Simulation summary

BaPbPtO3 [C2/m] / r2SCAN / mean Pb–neighbor distance (7 nearest neighbors) 2.686 angstrom